Calculated properties

Q: What does DFT (LDA) give for YP5 [P21/m] (-0.8% uniaxial strain along [010]) (remark: doubtful: the gap is so narrow that the bands may be crossed or inverted)?
A: The theoretical Eg^dir is 0.697 eV.

Q: What does MS2 give for ZrAuGa intermetallic [#216]?
A: The theoretical Eg^dir is 0.682 eV.

Task: estimate the GW (G₀W₀@r2SCAN) result for CaAl2As2 (calcium aluminum arsenide) [#194] (with the lattice vectors of CaTl2As2).
Answer: theoretical Eg^dir 0.531 eV

Task: estimate the optB86b-vdW result for C4H5BrClN3 [#2].
Answer: theoretical Eg^dir 2.398 eV

Q: What does HISS+SOC give for RbScIn2I6 (rubidium scandium indium iodide) [#146]?
A: The theoretical Eg^dir is 2.836 eV.

Task: estimate the GW (G₀W₀@r2SCAN) result for lithium iodate [#31].
Answer: theoretical Eg^dir 4.768 eV and median ħω of optical transitions 8.673 eV

Task: estimate the vdW-DF-cx result for CdMgZn3O5 [P1] (+2.4% uniaxial strain along [010], other dimensions held).
Answer: theoretical Eg^dir 0.886 eV

Q: What does DFT-HSE06 give for Al3P2As [#119] (under an applied pressure of 3 GPa)?
A: The theoretical Eg^dir is 2.556 eV.

Task: estimate the DFT-r2SCAN result for SrTa2O6 [P-31m].
Answer: theoretical Eg^dir 4.947 eV
When SrTa2O6 (orthorhombic, Pnma) is measured, the band gap is 4.4 eV.

Q: What does DFT-HSE06 give for Li2InGaS4 [I-4] (at 8 GPa)?
A: The theoretical Eg^dir is 4.132 eV.

Task: estimate the HISS+SOC result for KTlSeS [#46] ([010] axis strained uniaxially by +1.5%).
Answer: theoretical Eg^dir 2.388 eV

Task: estimate the evGW@r2SCAN result for CuYTe2 (copper yttrium telluride) [#160].
Answer: theoretical Eg^dir 1.205 eV

Q: What does rVV10 give for C14H14N4O6 [#2] ([010] axis strained uniaxially by +1.2%)?
A: The theoretical Eg^dir is 1.830 eV.

Task: estimate the HISS result for Lu4C3 [I-43d] (on the lattice of Sc4C3).
Answer: theoretical Eg^dir 0.805 eV

Q: What does DFT-r2SCAN give for MgCu2HfTe4 [I-42m] (-3% biaxial strain in the (001) plane)?
A: The theoretical Eg^dir is 0.889 eV.

Task: estimate the DFT-r2SCAN result for ordered In0.5Ga0.5As [#8].
Answer: theoretical Eg^dir 0.315 eV
In experiments on In0.5Ga0.5As (alloy, F-43m), the band gap is 0.81 eV.

Q: What does r2SCAN+D3(BJ) give for Bi2S2ICl [P3m1]?
A: The theoretical Eg^dir is 1.487 eV.

Q: What does HISS give for the (100) surface of Pb2CdS3 [Imm2] (10.6 Å film)?
A: The theoretical Eg^dir is 1.051 eV.

Task: estimate the PBE0+SOC result for RbMgTlF4 (rubidium magnesium thallium fluoride) [#107].
Answer: theoretical Eg^dir 5.790 eV

Task: estimate the vdW-DF3-opt1 result for BeHg3S4 (beryllium mercury sulfide) [#215].
Answer: theoretical Eg^dir 0.447 eV

Q: What does DFT-r2SCAN give for AgSb3S6 [#12] (remark: doubtful: the gap is so narrow that the bands may be crossed or inverted)?
A: The theoretical Eg^dir is 0.252 eV.

Q: What does optB86b-vdW give for Sr2Nb2O7 [C2/m]?
A: The theoretical Eg^dir is 4.280 eV.
In the lab, Sr2Nb2O7 (layered perovskite, Cmc21) shows a band gap of 4.0 eV.

Q: What does DFT-HSE06 give for ordered Cd0.6Hg0.4S [#44] (+1.5% isotropic strain within the (001) plane)?
A: The theoretical Eg^dir is 1.268 eV, the strain energy is 1.633 meV atom⁻¹ and the average in-plane normal stress (+ tensile, − compressive) is 0.723 GPa.

Task: estimate the DD-r2SCANH result for K2InBiCl6 (potassium indium bismuth chloride) [#146].
Answer: theoretical Eg^dir 4.329 eV